Task: estimate the harmonic phonons (r2SCAN+U, with PBEsol+U's Born charges) result for V₂SrO₅ in Pmmn, orthorhombic.
Answer: ratio of upper to lower edge of the lowest phonon band gap (r2SCAN+U, 1 if no gap) 1.09, zero-point energy (r2SCAN+U) 71.1 meV per atom, vibrational contribution to the entropy at T = 298 K from r2SCAN with a Hubbard U correction 150.4 J/(mol K) and harmonic isochoric heat capacity at 298 K from r2SCAN with a Hubbard U correction 148.0 J/(mol K)

Task: estimate the harmonic phonons (r2SCAN+U, with PBEsol+U's Born charges) result for NiLiAsO₄ in Imma, orthorhombic.
Answer: ratio of upper to lower edge of the lowest phonon band gap (r2SCAN+U, 1 if no gap) 1.28, zero-point energy (r2SCAN+U) 75.6 meV per atom, vibrational contribution to the entropy at T = 298 K from r2SCAN with a Hubbard U correction 110.6 J/(mol K) and harmonic isochoric heat capacity at 298 K from r2SCAN with a Hubbard U correction 126.0 J/(mol K)

Q: What does harmonic phonons (r2SCAN+U, with PBEsol+U's Born charges) give for MoCu₂O₅ in C2/m, monoclinic?
A: The ratio of upper to lower edge of the lowest phonon band gap (r2SCAN+U, 1 if no gap) is 1.11, the zero-point energy (r2SCAN+U) is 66.5 meV per atom, the vibrational contribution to the entropy at T = 298 K from r2SCAN with a Hubbard U correction is 178.4 J/(mol K) and the harmonic isochoric heat capacity at 298 K from r2SCAN with a Hubbard U correction is 152.0 J/(mol K).

Q: What does harmonic phonons (r2SCAN+U, with PBEsol+U's Born charges) give for MnNiCuO₄ in Imma, orthorhombic?
A: The ratio of upper to lower edge of the lowest phonon band gap (r2SCAN+U, 1 if no gap) is 1.01, the zero-point energy (r2SCAN+U) is 69.5 meV per atom, the vibrational contribution to the entropy at T = 298 K from r2SCAN with a Hubbard U correction is 121.8 J/(mol K) and the harmonic isochoric heat capacity at 298 K from r2SCAN with a Hubbard U correction is 130.9 J/(mol K).

Task: estimate the harmonic phonons (r2SCAN+U, with PBEsol+U's Born charges) result for Mn₂SrO₃ in Immm, orthorhombic.
Answer: ratio of upper to lower edge of the lowest phonon band gap (r2SCAN+U, 1 if no gap) 1.06, zero-point energy (r2SCAN+U) 48.7 meV per atom, vibrational contribution to the entropy at T = 298 K from r2SCAN with a Hubbard U correction 149.4 J/(mol K) and harmonic isochoric heat capacity at 298 K from r2SCAN with a Hubbard U correction 128.4 J/(mol K)

Q: What does harmonic phonons (r2SCAN+U, with PBEsol+U's Born charges) give for double perovskite Ba2MnMoO6 in Fm-3m?
A: The ratio of upper to lower edge of the lowest phonon band gap (r2SCAN+U, 1 if no gap) is 1.18, the zero-point energy (r2SCAN+U) is 53.8 meV per atom, the vibrational contribution to the entropy at T = 298 K from r2SCAN with a Hubbard U correction is 248 J/(mol K), the harmonic isochoric heat capacity at 298 K from r2SCAN with a Hubbard U correction is 206 J/(mol K) and the octahedral libration (tilt) frequency at the r²SCAN+U level (imaginary values given as negative) is 89 1/cm.

In the lab, GaCuO2 (R-3m) shows a standard entropy of 83.3 J/(mol K) (298 K).
Task: estimate the r2SCAN+U, harmonic result for delafossite GaCuO₂.
Answer: ratio of upper to lower edge of the lowest phonon band gap (r2SCAN+U, 1 if no gap) 1.1, zero-point energy (r2SCAN+U) 64.8 meV per atom and vibrational contribution to the entropy at T = 298 K from r2SCAN with a Hubbard U correction 82.4 J/(mol K)

Q: What does harmonic phonons (r2SCAN+U, with PBEsol+U's Born charges) give for Cu₃K₂Ge₅O₁₄ in P-1, triclinic?
A: The ratio of upper to lower edge of the lowest phonon band gap (r2SCAN+U, 1 if no gap) is 1.01, the zero-point energy (r2SCAN+U) is 69.2 meV per atom, the vibrational contribution to the entropy at T = 298 K from r2SCAN with a Hubbard U correction is 499 J/(mol K) and the harmonic isochoric heat capacity at 298 K from r2SCAN with a Hubbard U correction is 446 J/(mol K).

Experimentally, V2O3 (R-3c) has a standard entropy of 98.8 J/(mol K) (298 K) and a heat capacity of 103 J/(mol K) (298 K).
Task: estimate the harmonic phonons (r2SCAN+U, with PBEsol+U's Born charges) result for monoclinic V₂O₃.
Answer: ratio of upper to lower edge of the lowest phonon band gap (r2SCAN+U, 1 if no gap) 1, zero-point energy (r2SCAN+U) 72.3 meV per atom, vibrational contribution to the entropy at T = 298 K from r2SCAN with a Hubbard U correction 76.0 J/(mol K) and harmonic isochoric heat capacity at 298 K from r2SCAN with a Hubbard U correction 92.5 J/(mol K)

Task: estimate the r2SCAN+U, harmonic result for Cr₃O₅ in C2/c, monoclinic.
Answer: ratio of upper to lower edge of the lowest phonon band gap (r2SCAN+U, 1 if no gap) 1, zero-point energy (r2SCAN+U) 77.9 meV per atom and vibrational contribution to the entropy at T = 298 K from r2SCAN with a Hubbard U correction 108.0 J/(mol K)

Task: estimate the r2SCAN+U, harmonic result for VSbO₅ in C2/c, monoclinic.
Answer: ratio of upper to lower edge of the lowest phonon band gap (r2SCAN+U, 1 if no gap) 1.4, zero-point energy (r2SCAN+U) 77.3 meV per atom and vibrational contribution to the entropy at T = 298 K from r2SCAN with a Hubbard U correction 128.8 J/(mol K)